| compound | space group | case | theory | remark | result |
|---|---|---|---|---|---|
| ScCo4Ga8 | I4/mmm | - | r²SCAN | - | free-carrier plasma frequency 2.83 eV; r.m.s. Fermi speed 2.66 ×10⁵ m/s; product of electrical resistivity ρ and carrier mean free path λ 18.4 ×10⁻¹⁶ Ω m²; ħω_p,min 2.71 eV; highest plasma frequency ωp in any direction 2.89 eV; figure of merit ρλ along the optimal transport axis 18.0 ×10⁻¹⁶ Ω m² |
| Co2GaGe | Fm-3m | +3% biaxial strain in the (001) plane | HSE06 | - | lowest optical phonon frequency at Γ (imaginary shown as negative) 171.7 cm⁻¹ |
| Cu2SiSe3 | Cc | interstitial Si, in the growth that favours it most | r2SCAN with HSE06 band edges | further charges may be stable | formation energy for EF in the middle of the band gap 3.11 eV |
| Th2Cd3Pb3 | Pmmm | - | r²SCAN | - | volume-specific absorption cross-section σ_abs/V of a small sphere in H₂O (400–700 nm) 19 μm²/μm³; volume-specific absorption cross-section σ_abs/V of a small sphere in H₂O (700–1350 nm) 4.1 μm²/μm³ |
| CaCoAuP | P4/nmm | - | r²SCAN | - | density of states at the Fermi level 0.50 per eV per atom |
| V2CdBr6 | - | Ti replacing vanadium in a sheet, 1 in 10 | PBEsol | - | CBM depth below vacuum 3.80 eV |
| MnSeO4·5H2O | P-1 | - | r2SCAN+U+rVV10 | - | elastic stiffness constant C45 -1.3 GPa; elastic stiffness constant C46 -1.8 GPa; elastic stiffness constant C56 -0.3 GPa |
| ZnAu2SnS4 | I-42m | - | HSE06 | - | HSE06 Fermi surface complexity factor for electrons 0.8; HSE06 conduction-band effective mass in the light-mass direction 0.09 m₀; HSE06 electron effective mass along the heaviest direction 0.16 m₀; HSE06 minimum direct CB1–CB2 splitting near the CBM 2.69 eV; assured electron complexity factor (HSE06) 0.8; assured conduction-band density of states effective mass at the HSE06 level 0.09 m₀ |
| Mg3HgO4 | Cmmm | interstitial O | HSE06 | further charges may be stable | (2−/0) defect level above the top of the valence band 2.11 eV; (2−/0) defect level below the bottom of the conduction band 0.03 eV |
| Ca2LaSe3 | P-3m1 | neutral La on the Ca site, 24-atom cell, from the pure elements | PET-OMat-S (machine-learned potential) | - | formation energy E_f 0.06 eV |
| Pm-3m NdB6(111) on Im-3m W(111) | - | - | r2SCAN+rVV10 | - | separation work 3.15 J/m^2; shortest distance across the interface 2.05 Å; work function of NdB6 minus that of W -0.234 eV |
| MoSi2-type OsAl2 | - | positive charge carriers (holes) | r2SCAN with spin–orbit coupling | The undoped crystal's own electrons and holes change the coefficient by 10 μV/K or more up to 10¹⁸ per cm³ at 600 K and up to 10¹⁹ at 900 K, and the second set's often at heavier doping and lower temperature too. Those values hang on the gap, and on giving electrons and holes the same relaxation time. HSE06 gives these bands a gap of 1.05 eV | Seebeck coefficient (1e+18 cm⁻³ doping, 300 K) 446 μV/K; Seebeck coefficient (1e+19 cm⁻³ doping, 300 K) 252 μV/K; Seebeck coefficient (1e+20 cm⁻³ doping, 300 K) 93 μV/K; Seebeck coefficient (1e+21 cm⁻³ doping, 300 K) 44 μV/K |
| YZrGe4 | Amm2 | - | r²SCAN | - | density of states at the Fermi level 0.26 per eV per atom |
| Sr2PBr | R-3m | - | r2SCAN+rVV10 | - | bulk elastic modulus 35 GPa |
| RbLuTe2 | R-3m | - | PET-OMAD-S+D3(BJ) (machine-learned potential) | - | lowest optical phonon frequency at Γ (imaginary shown as negative) 72.10 cm⁻¹ |
| SrCa3Pd | Pm-3m | - | r²SCAN | - | volume per atom 38.1 Å³/atom |
| Ta3N5 (001) (Cmcm)/GeTe (11-20) (R3m) interface | - | - | r2SCAN+rVV10 with HSE06 band edges | - | VBM of Ta3N5 relative to GeTe -1.99 eV; CBM of Ta3N5 relative to GeTe -0.464 eV |
| K4U3HfS8 | R-3m | - | r2SCAN+rVV10 | - | distance to the convex hull 28 meV atom⁻¹; cohesion energy 5.05 eV atom⁻¹; ρ 5.38 g/cm3; formation energy E_f calculated with spin–orbit coupling (SOC) -1.726 eV atom⁻¹ |
| La3Y3MgIn2Al3 | Imm2 | - | PET-OMat-S (machine-learned potential) | - | E_form -0.39 eV atom⁻¹ |
| Ti2V2Rh | I4/mmm | - | r²SCAN | - | ħω_p (intraband, unscreened) 3.32 eV; lowest volume plasmon energy Ep 10.00 eV; negative of the ratio of the real to the imaginary part of the permittivity at 633 nm 0.15; solar energy absorption of an opaque layer 38 %; visible transmittance T_vis at a film thickness of 10 nm 20 %; interband ε2 averaged over 800–2500 nm 55 |
| Zr5Al2Ge3 | R-3m | - | r²SCAN | - | density of states within about 0.2 eV of the Fermi energy 0.452 states/eV per atom |
| Ga7AlP8 | F-43m | free carriers (electrons) | r2SCAN with spin–orbit coupling | - | Seebeck coefficient (1e+18 cm⁻³ doping, 900 K) -681 μV/K; Seebeck coefficient (1e+19 cm⁻³ doping, 900 K) -483 μV/K; Seebeck coefficient (1e+20 cm⁻³ doping, 900 K) -290 μV/K; Seebeck coefficient (1e+21 cm⁻³ doping, 900 K) -137 μV/K |
| Sn2BiGaSe2S3 | Cm | on the lattice of Sn2BiSbSe2S3 | PBEsol | - | median optical excitation energy 2.781 eV |
| Pd2Te3 | R-3m | - | r2SCAN+rVV10 | - | bulk elastic modulus 66 GPa |
| MoSi2 (110) (I4/mmm)/Ag2ZnSnS4 (001) (I-42m) interface | - | - | r2SCAN+rVV10 | - | shortest distance across the interface 2.48 Å; interface dipole potential -0.593 eV |
| γ-lithium iron(III) oxide | - | - | r2SCAN+U | - | u_rms,∥c(Li, 298 K) 0.191 Å; 298 K rms displacement ⟨u_⊥c²⟩^(1/2) of lithium atoms 0.093 Å; u_rms,∥c(Fe, 298 K) 0.067 Å; 298 K rms displacement ⟨u_⊥c²⟩^(1/2) of iron atoms 0.065 Å; u_rms,∥c(O, 298 K) 0.077 Å; 298 K rms displacement ⟨u_⊥c²⟩^(1/2) of oxygen atoms 0.069 Å |
| Y2ScRhAl3Si2 | Amm2 | - | r²SCAN | - | elastic stiffness constant C11 206 GPa; elastic stiffness constant C12 74.4 GPa; elastic stiffness constant C13 65.3 GPa; elastic stiffness constant C22 179 GPa; elastic stiffness constant C23 55.2 GPa; elastic stiffness constant C33 199 GPa |
| LiCoInF6 | P42nm | - | r2SCAN+U | - | n(F 2p) per atom summed over filled states 5.7; centroid of the occupied F 2p PDOS (E_VBM = 0) -3.73 eV |
| Ag2Zn2In2TeSe5 | P1 | - | HSE06 | doubtful: it includes the strain energy of another functional's geometry | mixing enthalpy with respect to Cm AgZnInTe3 and Cm AgZnInSe3 6.270 meV atom⁻¹ |
| ilmenite-type ZnSnO3 | R-3 | - | r²SCAN | - | dE_g/dT at 300 K -0.72 meV/K; zero-point motion correction to the bandgap -422 meV; total bandgap shift (zero-point + thermal) at 300 K -539 meV; Eg(300 K) − Eg(0 K) -117 meV; Tr(ε∞)/3 4.30 |
| Ba2Sr3Ge4 | P21/c | - | r²SCAN | - | ⟨q_Bader⟩(Ba) 1.17 e; ⟨q_Bader⟩(Sr) 1.30 e; ⟨q_Bader⟩(Ge) -1.57 e |
| Cd4Te3Se | Pmm2 | - | r2SCAN and r2SCAN+rVV10 | - | high-frequency dielectric constant 7.32; ionic permittivity 3.14; refractive index 2.71; birefringence magnitude 0.006; normal-incidence reflectance below the band gap 0.212; electronic polarizability volume 42.7 Å³ per formula unit |